r²SCAN run on FeIr₅ (space group P6̄2m), 193Ir Mössbauer spectroscopy finished: mean isomer shift against Ir metal = 0.17 mm/s